1. CoMo₁₁ intermetallic in Immm: DFT (PBEsol) (remark: another spin order may be lower) net moment per formula unit 1.76 μB
2. C₁₀H₁₁FeN₄O₃S in P-1: r2SCAN+rVV10 net magnetic moment 0.00 μB/formula unit
3. tin tantalum sulfide SnTa₃S₆ in P6₃/mcm: DFT (r2SCAN) total magnetic moment 0.00 μB per formula unit
4. NaLiB12C2 in Imma: DFT (r2SCAN) net moment 0.00 μB/formula unit
5. MnNi₂ intermetallic in Immm: AM05 (remark: not the ground state) net moment 1.62 μB/formula unit
6. iron digermanide (FeGe₂) in Fmmm: optB86b-vdW+SOC total magnetic moment per formula unit 0.00 μB
7. CdSn2GeSe4 in R3m: DFT (r2SCAN) total magnetic moment per formula unit 0.00 μB
8. BiUTaO6 in P-1: DFT (PBEsol) total spin moment 2.00 μB per formula unit
9. TaNb3Co8 in Imm2: DFT (r2SCAN) (remark: doubtful; another spin order may be lower) total spin moment per formula unit 14.90 μB
10. indium monotelluride (InTe) in Pnnm: DFT (r2SCAN) magnetic moment per formula unit 0.00 μB
11. Ta3Ru5B2 in P4/mbm: DFT (PBE) total magnetic moment 0.00 μB/formula unit
12. cerium iridium boride CeIr₂B₂ in Fddd: DFT (PBE) magnetic moment per formula unit 0.98 μB
13. Ag₂TeSe in Pca2₁: DFT (PBE) magnetic moment per formula unit 0.00 μB
14. LuTmIn2 in Fm-3m: LDA (VWN) (remark: another spin order may be lower) magnetic moment 1.15 μB/formula unit
15. Fe₃CoPt₃ intermetallic in Cm: DFT (PBE) (remark: another spin order may be lower) total magnetic moment per formula unit 11.15 μB
16. RuCo₆Ni intermetallic in Pm: DFT (PBEsol) (remark: another spin order may be lower) magnetic moment per formula unit 10.06 μB
17. TiMnCoGe in F-43m: DFT (r2SCAN) magnetic moment 0.00 μB per formula unit
18. sodium magnesium arsenide NaMgAs in P4/nmm: DFT (r2SCAN) net magnetic moment 0.00 μB per formula unit
19. magnesium iron fluoride MgFeF₆ in R-3: PBEsol+U (remark: another spin order may be lower) magnetic moment 4.0 μB per formula unit
20. lithium silver antimonide LiAg₂Sb in P6₃/mmc: DFT (r2SCAN) total magnetic moment 0.00 μB/formula unit
21. scandium nickel boride Sc₃Ni₂₀B₆ in Fm-3m: DFT (r2SCAN) total magnetic moment 0.00 μB per formula unit
22. Zr3Al5Sn2 in Cmmm: DFT (r2SCAN) magnetic moment 0.00 μB per formula unit
23. FeZnO2 in P-6m2: DFT (PBEsol) (remark: not the ground state) total spin moment per formula unit 4.04 μB
24. CaPt₂Be₂ intermetallic in I4/mmm: DFT-LDA net magnetic moment 0.00 μB/formula unit